When monoclinic Mo2 Nb1 S4 [#12] is calculated with r2SCAN, the average nearest-neighbor distance at the 6-coordinate Nb site is 2.509 angstrom.